PBEsol+DMFT gives VMo3S7Te (space group P3m1) (in the TaMo3S7Te lattice) an electronic specific heat coefficient C_el/T of 13.08 mJ/(mol K²). r²SCAN gives SrNiSi (space group P2_1/c) a convex hull distance ΔE_hull of 0.0 meV per atom, a cohesion energy of 4.25 eV per atom, a N(E_F) of 0.38 per eV per atom, a bare Sommerfeld coefficient of 2.67 mJ/(mol K²) and a crystal density of 4.52 g/cm³. r²SCAN predicts that Zr2Ni3PdIn2 (space group P-4m2) has a convex hull distance ΔE_hull of 29 meV per atom, a cohesion energy of 4.78 eV per atom, a N(E_F) of 0.75 per eV per atom, a bare Sommerfeld coefficient of 14.16 mJ/(mol K²) and a crystal density of 8.98 g/cm³. r2SCAN+rVV10 gives Ba5Se4Br (space group Immm) a convex hull distance ΔE_hull of 9 meV per atom, a cohesion energy of 4.65 eV per atom, a N(E_F) of 0.26 per eV per atom, a bare Sommerfeld coefficient of 6.1 mJ/(mol K²) and a crystal density of 5.03 g/cm³. r2SCAN+rVV10 predicts that Pd2IrTe6 (space group C2/m) has a convex hull distance ΔE_hull of 72 meV per atom, a cohesion energy of 3.78 eV per atom, a N(E_F) of 0.40 per eV per atom, a bare Sommerfeld coefficient of 8.37 mJ/(mol K²), a crystal density of 8.07 g/cm³ and a heat of formation with spin-orbit effects included of -0.277 eV per atom. r²SCAN gives Ti8In4BN3 (space group P-3m1) a convex hull distance ΔE_hull of 37 meV per atom, a cohesion energy of 5.24 eV per atom, a N(E_F) of 0.58 per eV per atom, a bare Sommerfeld coefficient of 21.9 mJ/(mol K²) and a crystal density of 6.27 g/cm³. r²SCAN gives Sc3Ni2 (space group P-3m1) a convex hull distance ΔE_hull of 54 meV per atom, a cohesion energy of 4.61 eV per atom, a N(E_F) of 0.51 per eV per atom, a bare Sommerfeld coefficient of 6.00 mJ/(mol K²) and a crystal density of 4.59 g/cm³. r2SCAN+rVV10 predicts that Zn(AsF6)2 (space group P-1) has a Cv (T = 50 K) of 58 J/(mol K), a Cv (T = 100 K) of 130 J/(mol K), a Cv (T = 200 K) of 234 J/(mol K), a Cv (T = 298 K) of 290 J/(mol K), a Cv (T = 600 K) of 346 J/(mol K) and a Cv (T = 1000 K) of 364 J/(mol K). r²SCAN gives TmFe6Ge6 (space group Immm) a convex hull distance ΔE_hull of 0.0 meV per atom, a N(E_F) of 0.36 per eV per atom, a bare Sommerfeld coefficient of 11.0 mJ/(mol K²), a crystal density of 8.50 g/cm³ and a net non-4f magnetic moment of 0.00 μB per formula unit. r²SCAN gives SrCaTi2N4 (space group P4mm) a 50 K vibrational entropy of 8.8 J/(mol K), a 100 K vibrational entropy of 38.4 J/(mol K), a 200 K vibrational entropy of 103.2 J/(mol K), a 298 K vibrational entropy of 158.4 J/(mol K), a 600 K vibrational entropy of 278.4 J/(mol K) and a 1000 K vibrational entropy of 375.2 J/(mol K). r2SCAN+rVV10 predicts that ordered CaHf0.5Zr0.5Sb2 (space group P2/m) has a convex hull distance ΔE_hull of 0.0 meV per atom, a cohesion energy of 4.49 eV per atom, a N(E_F) of 0.19 per eV per atom, a bare Sommerfeld coefficient of 1.80 mJ/(mol K²), a crystal density of 6.26 g/cm³ and a heat of formation with spin-orbit effects included of -0.956 eV per atom. PBEsol+DMFT gives Ta3RuV2N6 (space group P-6) an electronic specific heat coefficient C_el/T of 22.50 mJ/(mol K²). r²SCAN predicts that Sr2FePt4Ge3 (space group P-4m2) has a convex hull distance ΔE_hull of 42 meV per atom, a cohesion energy of 5.02 eV per atom, a N(E_F) of 0.51 per eV per atom, a bare Sommerfeld coefficient of 12.0 mJ/(mol K²), a crystal density of 10.5 g/cm³ and a heat of formation with spin-orbit effects included of -0.735 eV per atom. r²SCAN predicts that MgCuAl (space group Cmcm) has a convex hull distance ΔE_hull of 58 meV per atom, a cohesion energy of 3.22 eV per atom, a N(E_F) of 0.27 per eV per atom, a bare Sommerfeld coefficient of 1.89 mJ/(mol K²) and a crystal density of 3.92 g/cm³. r²SCAN gives MnPd6Bi (space group P4/mmm) a convex hull distance ΔE_hull of 2 meV per atom, a cohesion energy of 4.07 eV per atom, a N(E_F) of 0.56 per eV per atom, a bare Sommerfeld coefficient of 10.64 mJ/(mol K²), a crystal density of 11.68 g/cm³ and a heat of formation with spin-orbit effects included of -0.277 eV per atom. r²SCAN gives Sc6Ga2C (space group P4/mmm) a convex hull distance ΔE_hull of 35 meV per atom, a cohesion energy of 4.75 eV per atom, a N(E_F) of 0.55 per eV per atom, a bare Sommerfeld coefficient of 11.61 mJ/(mol K²) and a crystal density of 4.01 g/cm³. r²SCAN predicts that Na3CoCr3S8 (space group R-3m) has a convex hull distance ΔE_hull of 59 meV per atom, a cohesion energy of 3.85 eV per atom, a N(E_F) of 0.41 per eV per atom, a bare Sommerfeld coefficient of 14.4 mJ/(mol K²) and a crystal density of 3.25 g/cm³. a learned potential, harmonic, at constant volume, on a structure that the potential relaxed and DFT didn't gives NaMg5CdInO8 (space group Immm) a harmonic phonon heat capacity at 298 K calculated with a machine-learned potential of 314 J/(mol K). r²SCAN gives La5CoAu2 (space group Pbam) a convex hull distance ΔE_hull of 9 meV per atom, a cohesion energy of 4.39 eV per atom, a N(E_F) of 1.09 per eV per atom, a bare Sommerfeld coefficient of 20.56 mJ/(mol K²), a crystal density of 8.18 g/cm³ and a heat of formation with spin-orbit effects included of -0.500 eV per atom. PBEsol+DMFT at 600 K with a fixed double counting gives γ′-TiNi3 a minimum of the magnetic-ion character at the VBM and at the CBM (DMFT, 0 if gapless or if the gap is set by a wide band) of 0.00 % and an electronic heat capacity coefficient by DMFT of 3.6 mJ/(mol K²). r2SCAN+rVV10 gives Ge0.2Sb0.22Se0.43S0.15 glass (remark: a learned potential made the glass) a S_vib(300 K) of 4.87 k_B per atom and a zero-point vibrational energy (ZPVE) of 27.4 meV per atom. PBEsol+DMFT predicts that Hf2MnRh (space group P4/mmm) has an electronic specific heat coefficient C_el/T of 2.600 mJ/(mol K²). PET-MAD, harmonic, on a structure that the potential relaxed and DFT didn't gives Cd2Zn3O5 (space group Cmc21) an upper-to-lower edge frequency ratio of the lowest phonon band gap (machine-learning potential, 1 if no gap) of 1, an E_ZP (ML potential) of 52.5 meV per atom and a harmonic lattice entropy at 298 K from ML force field phonons of 250 J/(mol K). PBEsol+DMFT predicts that BaLaTi2O5 (space group P4/mmm) has an electronic specific heat coefficient C_el/T of 12.438 mJ/(mol K²).